First-principles data

compound  space group  measured  theory  result
TaNb  Cmmm  Nb0.5Ta0.5 (alloy, Im-3m): Sommerfeld coefficient 6.3 mJ/(mol K²)  PBEsol with the coupling to phonons  electronic heat capacity coefficient γ$_{el}$ 13.30 mJ/(mol K²)
GeSiC$_{2}$  #115  -  PBEsol  third-law entropy at 298.15 K 46.00 J/(mol K)
P  #166  P (phase not stated): standard entropy 41.09 J/(mol K) (298 K, crystalline reference form), heat capacity 23.8 J/(mol K) (300 K)  r2SCAN+rVV10, harmonic  ratio of the frequencies just above and just below the lowest phonon gap in r2SCAN (1 for a gapless spectrum) 1; r2SCAN ZPE 48.1 meV per atom; entropy of lattice vibrations at 298 K at the r2SCAN level 23.0 J/(mol K); constant-volume heat capacity at 298 K (r2SCAN, harmonic approximation) 21.7 J/(mol K)
NdGd(BO$_{3}$)$_{2}$  #11  -  r2SCAN, quasi-harmonic to first order, at constant pressure, with the electrons' part, if any  heat capacity at constant pressure at 300 K (r2SCAN) 169 J/(mol K)
La3MgO  Pm-3m  -  PET-OMat, quasi-harmonic to first order, at constant pressure, on a structure that the potential relaxed and DFT didn't  C$_{p}$ at 300 K (MLIP) 120.5 J/(mol K)
HfAu2In  Fm-3m  -  PET-OMAD-S (machine-learned potential)  minimum optical phonon frequency ω$_{min}$ at the Γ point (imaginary modes negative) 85.52 cm⁻¹; average linear thermal expansion coefficient at 300 K 13.65 ppm/K; mode-averaged Grüneisen parameter at T = 300 K 2.590; Cp (300 K) 101.12 J/(mol K); third-law entropy at 298.15 K 196.04 J/(mol K)
LiAlF$_{4}$  #14  -  a learned potential, harmonic, at constant volume, on a structure that the potential relaxed and DFT didn't  MLIP harmonic C$_{V}$(298 K) 113.4 J/(mol K)
TiVMoB$_{7}$  #166  -  PBEsol, quasi-harmonic to first order, at constant pressure, with the electrons' part, if any  isobaric heat capacity C$_{p}$ at 300 K (PBEsol) 150 J/(mol K)